Computed values

Nb4TcSi (space group #124)
functional: r2SCAN
cell volume V (12 atoms): 203.8 Å³

geikielite (magnesium titanate)
functional: r²SCAN+D3(BJ)
cell volume V (hexagonal axes, 30 atoms): 303.6 Å³

Ti4VMo3C4 (space group #160)
functional: r2SCAN
cell volume V (hexagonal axes, 36 atoms): 449.6 Å³

GeF4 (space group C2/c)
functional: rVV10
cell volume V: 285.5 Å³
number of atoms in the cell: 20

LiBaSeH (space group #129)
functional: r²SCAN+D4
cell volume V: 185.0 Å³
number of formula units Z: 2

CsNi3Ag5 (space group #129)
functional: r2SCAN
cell volume V (18 atoms): 346.3 Å³
volume per atom: 19.24 Å³

Ni2Fe3Sn(PO4)6 (space group #146)
functional: r²SCAN+U
cell volume V (hexagonal axes, Z = 3): 1308 Å³

Ni3S4 (space group Fd-3m)
functional: PBE
cell volume V (Z = 8): 846.2 Å³

Cs3RaCu4(SO4)8 (space group #1)
functional: r²SCAN+U
cell volume V (48 atoms): 698.4 Å³

Li2La2Y4Ga (space group I4/mmm)
functional: r2SCAN
cell volume V: 522.0 Å³
number of formula units Z: 2
volume per atom: 29.00 Å³

V2GeO6 (space group #12)
functional: r2SCAN
cell volume V (Z = 2): 183.2 Å³
volume per atom: 10.18 Å³

Sm3SbO3 (space group #12)
functional: r2SCAN
cell volume V: 559.2 Å³
number of formula units Z: 4